Calculated properties

FeRuPtGa (F-43m) by r²SCAN -> plasma frequency 4.44 eV, rms Fermi velocity ⟨v_F²⟩^(1/2) 5.40 ×10⁵ m/s, ρ0 × λ 17.6 ×10⁻¹⁶ Ω m², transport spin polarization Pt 74 %
La4RhGe (C2/c) by r²SCAN -> plasma frequency 2.19 eV, rms Fermi velocity ⟨v_F²⟩^(1/2) 2.76 ×10⁵ m/s, ρ0 × λ 30.2 ×10⁻¹⁶ Ω m², lowest plasma frequency ωp 1.76 eV, maximum plasma energy ħω_p 2.57 eV, ρλ product along the best axis 22.3 ×10⁻¹⁶ Ω m²
Ba4ZnAl3 (No. 25) by r²SCAN -> plasma frequency 2.38 eV, rms Fermi velocity ⟨v_F²⟩^(1/2) 3.30 ×10⁵ m/s, ρ0 × λ 30.4 ×10⁻¹⁶ Ω m², lowest plasma frequency ωp 1.44 eV, maximum plasma energy ħω_p 3.41 eV, ρλ product along the best axis 15.9 ×10⁻¹⁶ Ω m²
La2Pd5P2 (No. 123) by r²SCAN -> plasma frequency 2.48 eV, rms Fermi velocity ⟨v_F²⟩^(1/2) 4.44 ×10⁵ m/s, ρ0 × λ 39.6 ×10⁻¹⁶ Ω m², lowest plasma frequency ωp 2.45 eV, maximum plasma energy ħω_p 2.55 eV, ρλ product along the best axis 38.0 ×10⁻¹⁶ Ω m²
W2Cr3B4 (P21/c) by r²SCAN -> plasma frequency 2.87 eV, rms Fermi velocity ⟨v_F²⟩^(1/2) 2.31 ×10⁵ m/s, ρ0 × λ 14.9 ×10⁻¹⁶ Ω m², lowest plasma frequency ωp 2.46 eV, maximum plasma energy ħω_p 3.26 eV, ρλ product along the best axis 11.6 ×10⁻¹⁶ Ω m²
PuGa6 (No. 125) by r²SCAN -> plasma frequency 3.01 eV, rms Fermi velocity ⟨v_F²⟩^(1/2) 4.01 ×10⁵ m/s, ρ0 × λ 23.8 ×10⁻¹⁶ Ω m², lowest plasma frequency ωp 2.08 eV, maximum plasma energy ħω_p 3.38 eV, ρλ product along the best axis 19.6 ×10⁻¹⁶ Ω m²
Zr8Fe2Ni (No. 12) by r²SCAN -> plasma frequency 1.88 eV, rms Fermi velocity ⟨v_F²⟩^(1/2) 1.72 ×10⁵ m/s, ρ0 × λ 26.6 ×10⁻¹⁶ Ω m², lowest plasma frequency ωp 1.55 eV, maximum plasma energy ħω_p 2.22 eV, ρλ product along the best axis 20.7 ×10⁻¹⁶ Ω m²
Ir5Ga2Si (No. 55) by r²SCAN -> plasma frequency 3.09 eV, rms Fermi velocity ⟨v_F²⟩^(1/2) 4.22 ×10⁵ m/s, ρ0 × λ 23.1 ×10⁻¹⁶ Ω m², lowest plasma frequency ωp 2.35 eV, maximum plasma energy ħω_p 4.08 eV, ρλ product along the best axis 14.1 ×10⁻¹⁶ Ω m²
ScNiAl3 (No. 11) by r²SCAN -> plasma frequency 4.48 eV, rms Fermi velocity ⟨v_F²⟩^(1/2) 5.53 ×10⁵ m/s, ρ0 × λ 14.3 ×10⁻¹⁶ Ω m², lowest plasma frequency ωp 3.05 eV, maximum plasma energy ħω_p 5.85 eV, ρλ product along the best axis 8.52 ×10⁻¹⁶ Ω m²
Mg3RhZn8 (No. 160) by r²SCAN -> plasma frequency 3.92 eV, rms Fermi velocity ⟨v_F²⟩^(1/2) 6.69 ×10⁵ m/s, ρ0 × λ 23.8 ×10⁻¹⁶ Ω m², lowest plasma frequency ωp 3.84 eV, maximum plasma energy ħω_p 4.06 eV, ρλ product along the best axis 20.3 ×10⁻¹⁶ Ω m²
FeAuZn (No. 129) by r²SCAN -> plasma frequency 5.30 eV, rms Fermi velocity ⟨v_F²⟩^(1/2) 6.57 ×10⁵ m/s, ρ0 × λ 13.0 ×10⁻¹⁶ Ω m², lowest plasma frequency ωp 2.38 eV, maximum plasma energy ħω_p 6.26 eV, ρλ product along the best axis 9.50 ×10⁻¹⁶ Ω m²
Ru3S8 (No. 148) by r²SCAN -> plasma frequency 1.89 eV, rms Fermi velocity ⟨v_F²⟩^(1/2) 2.19 ×10⁵ m/s, ρ0 × λ 31.8 ×10⁻¹⁶ Ω m², lowest plasma frequency ωp 1.86 eV, maximum plasma energy ħω_p 1.95 eV, ρλ product along the best axis 30.9 ×10⁻¹⁶ Ω m²
Ba2Pd6ZnIn (No. 148) by r²SCAN -> plasma frequency 2.88 eV, rms Fermi velocity ⟨v_F²⟩^(1/2) 4.09 ×10⁵ m/s, ρ0 × λ 26.2 ×10⁻¹⁶ Ω m², lowest plasma frequency ωp 2.13 eV, maximum plasma energy ħω_p 3.19 eV, ρλ product along the best axis 22.0 ×10⁻¹⁶ Ω m²
NiAu5 (No. 65) by r²SCAN -> plasma frequency 4.91 eV, rms Fermi velocity ⟨v_F²⟩^(1/2) 5.78 ×10⁵ m/s, ρ0 × λ 13.2 ×10⁻¹⁶ Ω m², lowest plasma frequency ωp 4.52 eV, maximum plasma energy ħω_p 5.32 eV, ρλ product along the best axis 12.6 ×10⁻¹⁶ Ω m²
Ir2HfAl (No. 123) by r²SCAN -> plasma frequency 5.13 eV, rms Fermi velocity ⟨v_F²⟩^(1/2) 8.06 ×10⁵ m/s, ρ0 × λ 15.7 ×10⁻¹⁶ Ω m², lowest plasma frequency ωp 1.91 eV, maximum plasma energy ħω_p 8.46 eV, ρλ product along the best axis 5.96 ×10⁻¹⁶ Ω m²
Sc3IrGa2AlGe2 (No. 38) by r²SCAN -> plasma frequency 2.78 eV, rms Fermi velocity ⟨v_F²⟩^(1/2) 4.43 ×10⁵ m/s, ρ0 × λ 29.4 ×10⁻¹⁶ Ω m², lowest plasma frequency ωp 2.65 eV, maximum plasma energy ħω_p 3.02 eV, ρλ product along the best axis 21.2 ×10⁻¹⁶ Ω m²
Sc6RuGa2 (No. 189) by r²SCAN -> plasma frequency 2.28 eV, rms Fermi velocity ⟨v_F²⟩^(1/2) 2.57 ×10⁵ m/s, ρ0 × λ 27.7 ×10⁻¹⁶ Ω m², lowest plasma frequency ωp 1.32 eV, maximum plasma energy ħω_p 3.47 eV, ρλ product along the best axis 13.2 ×10⁻¹⁶ Ω m²
Nb2MoIr (No. 123) by r²SCAN -> plasma frequency 5.08 eV, rms Fermi velocity ⟨v_F²⟩^(1/2) 4.70 ×10⁵ m/s, ρ0 × λ 9.68 ×10⁻¹⁶ Ω m², lowest plasma frequency ωp 5.02 eV, maximum plasma energy ħω_p 5.12 eV, ρλ product along the best axis 9.52 ×10⁻¹⁶ Ω m²
Cu7S4 (Pnma) by r²SCAN -> plasma frequency 1.82 eV, rms Fermi velocity ⟨v_F²⟩^(1/2) 2.22 ×10⁵ m/s, ρ0 × λ 35.3 ×10⁻¹⁶ Ω m², lowest plasma frequency ωp 1.09 eV, maximum plasma energy ħω_p 2.62 eV, ρλ product along the best axis 17.5 ×10⁻¹⁶ Ω m²
CrFe (No. 129) by r²SCAN -> plasma frequency 3.14 eV, rms Fermi velocity ⟨v_F²⟩^(1/2) 2.45 ×10⁵ m/s, ρ0 × λ 14.5 ×10⁻¹⁶ Ω m², lowest plasma frequency ωp 0.57 eV, maximum plasma energy ħω_p 3.82 eV, ρλ product along the best axis 9.81 ×10⁻¹⁶ Ω m²
HfTi2NiIr2Al3 (No. 38) by r²SCAN -> plasma frequency 1.45 eV, rms Fermi velocity ⟨v_F²⟩^(1/2) 2.91 ×10⁵ m/s, ρ0 × λ 70.1 ×10⁻¹⁶ Ω m², lowest plasma frequency ωp 0.63 eV, maximum plasma energy ħω_p 2.29 eV, ρλ product along the best axis 29.0 ×10⁻¹⁶ Ω m²
YPtCuSn2 (I-4m2) by r²SCAN -> plasma frequency 5.35 eV, rms Fermi velocity ⟨v_F²⟩^(1/2) 8.19 ×10⁵ m/s, ρ0 × λ 14.5 ×10⁻¹⁶ Ω m², lowest plasma frequency ωp 4.73 eV, maximum plasma energy ħω_p 6.43 eV, ρλ product along the best axis 10.1 ×10⁻¹⁶ Ω m²
BaRhCu (P-6m2) by r²SCAN -> plasma frequency 2.04 eV, rms Fermi velocity ⟨v_F²⟩^(1/2) 3.66 ×10⁵ m/s, ρ0 × λ 51.3 ×10⁻¹⁶ Ω m², lowest plasma frequency ωp 1.87 eV, maximum plasma energy ħω_p 2.11 eV, ρλ product along the best axis 43.1 ×10⁻¹⁶ Ω m²
BaAl2GeSi (No. 156) by r²SCAN -> plasma frequency 1.15 eV, rms Fermi velocity ⟨v_F²⟩^(1/2) 3.66 ×10⁵ m/s, ρ0 × λ 144 ×10⁻¹⁶ Ω m², lowest plasma frequency ωp 0.72 eV, maximum plasma energy ħω_p 1.32 eV, ρλ product along the best axis 114 ×10⁻¹⁶ Ω m²